| crystal | symmetry | system | functional | remark | result |
|---|---|---|---|---|---|
| geikielite (magnesium titanate) | R-3, rhombohedral | Mg_Ti center, at the defect's most favorable μ limit | r2SCAN with HSE06 band edges | - | formation energy with Fermi level at valence band top (charge +1) 2.97 eV; formation energy with Fermi level at valence band top (charge -1) 4.66 eV; formation energy with Fermi level at valence band top (charge -2) 6.51 eV |
| KZn2(BO3)Cl2 | R32, rhombohedral | H_i center, at the defect's most favorable μ limit | r2SCAN with HSE06 band edges | - | formation energy with Fermi level at valence band top (charge +1) -1.47 eV; formation energy with Fermi level at valence band top (charge 0) 2.94 eV; formation energy with Fermi level at valence band top (charge -1) 5.93 eV |
| Cu2InGaTe2Se2 | C2 | Mg on Cu's site, site 2b at 0 0.27 0.5, in the growth that favours it most | r2SCAN+rVV10 with HSE06 band edges | - | formation energy with Fermi level at valence band top (charge +1) 0.10 eV; formation energy with Fermi level at valence band top (charge 0) 1.06 eV |
| La3CuO2S3 | Pnma, orthorhombic | Mg_Cu center, at the defect's most favorable μ limit | r2SCAN with HSE06 band edges | - | formation energy with Fermi level at valence band top (charge +1) 0.07 eV; formation energy with Fermi level at valence band top (charge 0) 1.87 eV |
| SrSi7P10 | P1, triclinic | P_i center, at the defect's most favorable μ limit | r2SCAN with HSE06 band edges | further charges may be stable | formation energy with Fermi level at valence band top (charge +3) -1.16 eV; formation energy with Fermi level at valence band top (charge +2) 0.01 eV; formation energy with Fermi level at valence band top (charge +1) 0.30 eV; formation energy with Fermi level at valence band top (charge 0) 1.64 eV; formation energy with Fermi level at valence band top (charge -1) 3.63 eV |
| Sr2Ca(BO3)2 | R-3m, rhombohedral | Be_B center, at the defect's most favorable μ limit | r2SCAN with HSE06 band edges | further charges may be stable; The perfect crystal gains by a distortion that a defect or a carrier set off in another calculation, so it is probably unstable at 0 K, and these numbers are for the undistorted form | formation energy with Fermi level at valence band top (charge +1) 1.90 eV; formation energy with Fermi level at valence band top (charge 0) 1.54 eV; formation energy with Fermi level at valence band top (charge -1) 2.84 eV |
| HoTaO4 (holmium tantalate) | C2/c, monoclinic | Mg_Ho center, at the defect's most favorable μ limit | r2SCAN with HSE06 band edges | - | formation energy with Fermi level at valence band top (charge -1) 3.31 eV |
| SrGa2O4 (strontium gallate) | P21/c, monoclinic | Va_O center, Wyckoff 4e, fractional coordinates (0.23, 0.75, 0.29), defect formation energy minimized over allowed chemical potentials | r2SCAN with HSE06 band edges | further charges may be stable | formation energy with Fermi level at valence band top (charge +2) -4.67 eV; formation energy with Fermi level at valence band top (charge +1) -1.39 eV; formation energy with Fermi level at valence band top (charge 0) 0.76 eV |